Computed values

HSE06 hybrid DFT predicts that CrC in Fm-3m (remark: other calculations of this phase find no net moment) has a magnetic moment per formula unit of 2.00 μB. r2SCAN meta-GGA gives Hg₁₀PbGe₄Te₂₀ in I-4, no. 82 a magnetic moment per formula unit of 0.00 μB. r2SCAN meta-GGA gives GaCo₄Fe₇ in P-1, no. 2 a magnetic moment per formula unit of 26.35 μB. r2SCAN meta-GGA predicts that SnNaSi₂As₃ in P6₃, no. 173 has a magnetic moment per formula unit of 0.00 μB.